First-principles data

We ran r2SCAN+rVV10 on HoMg(110) [Pm-3m] deposited on tantalum nitride (100) [Fm-3m] and found that its work of separation is 2.77 J/m², its shortest distance across is 2.20 Å and its contact potential is 0.849 eV.

We ran r2SCAN on Hf₃Nb₂B₆ (space group Cmmm) and found that its bulk modulus is 240 GPa.

When FeNiIr₆ (space group P4/mmm) is calculated with r2SCAN with spin–orbit coupling, the orbital moments (spins along a, Fe) is 0.073 μB.

When Al₂NP (space group R3m) is calculated with r2SCAN (remark: without LO-TO splitting), the top optical phonon is 662 cm-1.

We ran r2SCAN on Sc₂Mn₅ (space group P1) and found that its volume is 16.9 Å³/atom.

When In₂Te₅ (space group C2/m) is calculated with r2SCAN+rVV10, the electron mass within layers is 0.44 m_e, the electron density of states mass is 0.37 m_e, the effective density of conduction states at 300 K is 5.7e+18 per cm³, the distance to the next conduction band is 0.32 eV, the hole mass is 0.41 m_e and the hole mass within layers is 0.36 m_e.

When Mg₂V₄O₉ (space group C2/c) is calculated with r2SCAN+U, the plasma frequency is 0.42 eV, the rms Fermi velocity is 0.77 ×10⁵ m/s, the resistivity times mean free path is 228 ×10⁻¹⁶ Ω m², the lowest plasma frequency is 0.24 eV, the highest plasma frequency is 0.61 eV and the resistivity times mean free path along best axis is 114 ×10⁻¹⁶ Ω m².

When Hf-site Au in monoclinic HfO₂ (space group P2₁/c) is calculated with HSE06, the transition level above valence band (+1/-1) is 1.29 eV, the transition level below conduction band (+1/-1) is 4.43 eV, the transition level above valence band (-1/-2) is 3.25 eV, the transition level below conduction band (-1/-2) is 2.47 eV, the transition level above valence band (-2/-3) is 3.78 eV and the transition level below conduction band (-2/-3) is 1.94 eV.

We ran r2SCAN on PbB₅O₇F₃ (space group Cmc2₁) and found that its shear modulus is 28.3 GPa, its Young's modulus is 68.0 GPa, its Poisson ratio is 0.20, its density is 4.01 g/cm³, its hydrostatic bulk modulus is 32.8 GPa and its universal anisotropy index is 7.0.

When NaSbS₂ (space group C2/m) is calculated with r2SCAN, the energy above hull is 27 meV/atom, the cohesive energy is 3.16 eV/atom, the density is 3.68 g/cm³ and the formation energy with spin-orbit coupling is -0.775 eV/atom. Experimentally, NaSbS2 (β, NaCl type, high-temperature modification, Fm-3m) has a density of 3.6 g/cm³ (X-ray density).

We ran r2SCAN on Na₄(O₂)F₆ (space group P-1) and found that its electron mass (at 2° from a) is 1.4 m_e and its electron mass (at 13° from c) is 26 m_e.

When RbLuO₂(0001) [R-3m] with a barium tungstate (001) [I4₁/a] overlayer is calculated with r2SCAN+rVV10 with HSE06 band edges, the valence offset (film less substrate) is -5.03 eV and the conduction offset (film less substrate) is -3.98 eV.

When Y₄C₂TeS (space group P-6m2) is calculated with r2SCAN, the band centre from the Fermi level (filled shells, Te 5p) is -3.01 eV, the electrons per atom (filled shells, S 3p) is 4.8 and the band centre from the Fermi level (filled shells, S 3p) is -4.04 eV.

We ran PBEsol on Ag2GaBSSe3 (space group P1) (+2% biaxial strain in the (001) plane) (remark: doubtful) and found that its static permittivity is 12.1.

We ran r2SCAN shifted to the HSE06 gap on Zr₂Ni₂GaBi (space group I-42d) and found that its theoretical onset above band gap is 0.31 eV, its onset of direct absorption at 10 per μm is 1.34 eV, its direct absorption at 589 nm is 46 per μm and its efficiency of an ideal solar cell 0.5 μm thick by direct absorption is 15.2 %.

We ran r2SCAN+rVV10 on Ti₂AlN(0001) [P6₃/mmc] deposited on BaMg₂As₂(0001) [P-3m1] (remark: this method failed a lab check: work of separation) and found that its work of separation is 2.05 J/m².